Computed values

## TaMo2Ga (P4/mmm)
PBEsol results
unit cell volume (4 atoms): 62.65 Å³

## SrY3Si4 (Pmmn)
r2SCAN results
unit cell volume (Z = 2): 369.3 Å³
volume per atom: 23.08 Å³

## TaNbNi2 (P4/mmm)
PET-OMAD-S (machine-learned potential) results
unit cell volume: 55.41 Å³
number of formula units Z: 1

## MnAg5Au6 (Immm)
r2SCAN results
unit cell volume: 413.5 Å³
number of atoms in the cell: 24
volume per atom: 17.23 Å³

## CoMn (Pm-3m)
r2SCAN results
unit cell volume: 22.93 Å³
number of atoms in the cell: 2

## BaMnO3 (Pm-3m)
HSE06 results
unit cell volume: 58.60 Å³
number of atoms in the cell: 5

## calcium dibromide (CaBr2) (Fm-3m)
PBEsol results
unit cell volume (12 atoms): 349.7 Å³

## Li3Be2(N3)N2 (Pc)
r2SCAN results
unit cell volume: 197.2 Å³
number of atoms in the cell: 20

## NbTaMo2 (Fm-3m)
PET-OMAD-S (machine-learned potential) results
unit cell volume: 260.9 Å³
number of formula units Z: 4

## Sc2ZnIn (P4/mmm)
r2SCAN results
unit cell volume (4 atoms): 81.32 Å³

## BaLu2Sn2Se (Pmmn)
r2SCAN+rVV10 results
unit cell volume: 341.6 Å³
number of atoms in the cell: 12
volume per atom: 28.47 Å³

## Cr8Ni (C2/m)
r2SCAN results
unit cell volume (18 atoms): 201.7 Å³
volume per atom: 11.21 Å³